Calculated properties

[r2SCAN+rVV10] Ba7PdBi2O2 (I4/mmm): total spin magnetization with SOC = 0.52 μB per formula unit
[r2SCAN + SOC] Sn5TeSe4 (C2/m) (remark: The undoped crystal's own electrons and holes change the coefficient by 10 μV/K or more up to 10¹⁸ per cm³ at 300 K, up to 10¹⁹ at 600 K and up to 10²⁰ at 900 K, and the second set's often at heavier doping and lower temperature too. Those values, of which some even have their sign reversed, hang on the gap, and on giving electrons and holes the same relaxation time. r2SCAN usually makes a gap too narrow. HSE06 gives these bands a gap of 0.14 eV): conductivity-to-relaxation-time ratio (undoped, most conductive direction, 300 K) = 0.37 ×10¹⁸ per Ω m s, conductivity-to-relaxation-time ratio (undoped, most conductive direction, 600 K) = 3.8 ×10¹⁸ per Ω m s, conductivity-to-relaxation-time ratio (undoped, most conductive direction, 900 K) = 10 ×10¹⁸ per Ω m s, undoped σ/τ along the second-best conducting axis at 300 K = 0.34 ×10¹⁸ per Ω m s, undoped σ/τ along the second-best conducting axis at 600 K = 3.6 ×10¹⁸ per Ω m s, undoped σ/τ along the second-best conducting axis at 900 K = 10 ×10¹⁸ per Ω m s
[r2SCAN with HSE06 band edges] N3 Sr2 Ta1 (Cmc21), Tb_Sr, defect formation energy minimized over growth conditions (remark: further charges may be stable): formation energy with the Fermi level at midgap = -0.40 eV
[r²SCAN] Co1 Ge1 Th1 (Pnma): crystal density = 10.50 g/cc, energy above the lowest-energy combination of other phases = 51 meV per atom, cohesion energy = 5.40 eV per atom, DOS(EF) = 0.16 per eV per atom
[r2SCAN0] K1 Sb1 Se2 (P-1): lattice parameter along the a axis = 6.507 Å, lattice parameter b = 6.522 Å, c-axis length = 12.457 Å, α = 98.27 deg, interaxial angle β = 99.03 deg, unit-cell parameter γ = 102.69 deg
[r²SCAN] B10 La2 Ru1 (Pbam): unscreened Drude plasma energy = 2.22 eV, unscreened plasma energy (minimum over polarisation directions) = 1.95 eV, lowest plasmon frequency = 17.08 eV, solar energy absorption of an opaque layer = 59 %, luminous transmittance of a 10 nm thick film = 36 %, width of the hyperbolic frequency range = 0.00 eV
[r²SCAN] Al4 W1 (Cm), 300 K: 50% quantile of the κL-weighted phonon frequency distribution = 65 cm-1, 90% quantile of the κL-weighted phonon frequency distribution = 165 cm-1
[r²SCAN] Nd(ClO4)3 (P63/m): me* in the ab plane = 2.0 m_e, me* along c = 0.74 m_e
[r2SCAN with HSE06 band edges] ordered MgSe0.8S0.2 (Immm), Se_S, defect formation energy minimized over growth conditions: formation energy in the 0 charge state with the Fermi level at the valence band maximum = -0.06 eV
[r2SCAN+rVV10] Am1 Fr4 O4 (C2/m): me*[010] = 1.6 m_e, electron effective mass me* at 8° from a = 14 m_e
[r²SCAN] HfZr5GaSb2 (Amm2), -2% biaxial strain in the (001) plane: maximum distance from Hf to its first-shell neighbors = 3.358 Å, out-of-plane strain normal to (001) = 1.566 %
[HSE06 + SOC] Ca2ZnSbN (P4/mmm): Seebeck coefficient along a at zero doping and T = 300 K = 0 μV/K, Seebeck coefficient along a at zero doping and T = 600 K = -4 μV/K, Seebeck coefficient along a at zero doping and T = 900 K = -17 μV/K, undoped thermopower at 300 K with ∇T along c = 25 μV/K, undoped thermopower at 600 K with ∇T along c = 43 μV/K, undoped thermopower at 900 K with ∇T along c = 49 μV/K
[r²SCAN] Rb2HfO2(OH)2 (C2/m): magnitude of CQ(Hf) = 2013 MHz, highest nuclear quadrupole resonance frequency of hafnium = 411 MHz, principal EFG component Vzz at the H site = 4.31 ×10²¹ V/m², asymmetry parameter η of the H EFG tensor = 0.06, magnitude of CQ(H) = 0.298 MHz, highest nuclear quadrupole resonance frequency of hydrogen = 0.228 MHz
[r²SCAN] Ge2 Ru1 Y1 (P21/m) (remark: metallic, and in good metals electrons carry most of the heat): Pugh's ratio B/G = 3.03, longitudinal sound velocity = 4.86 km s⁻¹, transverse sound velocity = 2.32 km s⁻¹, average acoustic velocity = 2.61 km s⁻¹, Debye temperature = 290 K, κph,min = 0.74 W/m-K
[r²SCAN] strontium digermanide (P63mc): plasma frequency ωp = 1.32 eV, RMS Fermi velocity = 4.36 ×10⁵ m/s, ρ0λ product = 146 ×10⁻¹⁶ Ω m², lowest Drude plasma frequency = 1.10 eV, maximum plasma frequency = 1.41 eV, ρ0λ along the best axis = 128 ×10⁻¹⁶ Ω m²
[HSE06] F1 Mn1 O1 (Pm): theoretical spin-resolved band gap (one channel) = 3.47 eV
[DD-RSH-CAM] Sr4RhTaO8 (Cmmm), N on O's site, site 8o at 0.25 0 0.25: donor level (1+/0) above Ev = 1.34 eV, donor level (1+/0) below Ec = 3.81 eV, acceptor level (0/1−) above Ev = 1.68 eV, acceptor level (0/1−) below Ec = 3.48 eV
[r2SCAN+rVV10] Ba1 Bi1 Cu1 Sb1 (P4/nmm): ρλ product along the least favorable axis = 167 ×10⁻¹⁶ Ω m²
[HSE06 + SOC] (NH4)2SrFe(CN)6·2H2O (C2/c), holes (remark: The holes are so heavy that they may hop rather than move in bands, which the calculation assumes): (S²σ/τ)_max at T = 300 K = 2.7 ×10¹⁰ W/(m K² s), (S²σ/τ)_max at T = 600 K = 3.0 ×10¹⁰ W/(m K² s), (S²σ/τ)_max at T = 900 K = 2.7 ×10¹⁰ W/(m K² s)
[r²SCAN] Zr3C2Bi (P63/mmc): unscreened Drude plasma energy = 5.11 eV, unscreened plasma energy (minimum over polarisation directions) = 2.80 eV, lowest plasmon frequency = 18.61 eV, plasmonic FOM (−Re ε/Im ε) at 633 nm = 0.41, solar energy absorption of an opaque layer = 41 %, luminous transmittance of a 10 nm thick film = 36 %
[r²SCAN] Ba4 Cd3 Na1 (P4/mmm): elastic shear modulus = 10 GPa, elastic modulus (E) = 25 GPa
[r²SCAN] As2 Ni1 Zr2 (P63/mmc): unscreened Drude plasma energy = 2.33 eV, lowest plasmon frequency = 19.05 eV, solar energy absorption of an opaque layer = 46 %, luminous transmittance of a 10 nm thick film = 27 %, width of the hyperbolic frequency range = 0.00 eV, interband ε2 averaged over 800–2500 nm = 37
[r²SCAN] In6 Ir5 (Immm): formation energy from the elements = -0.19 eV per atom
[r²SCAN] Hf4Cu2S (C2/m): C44 = 72.0 GPa, C55 = 70.7 GPa, C66 = 101 GPa, C15 = 3.9 GPa, C25 = 13.2 GPa, C35 = -8.2 GPa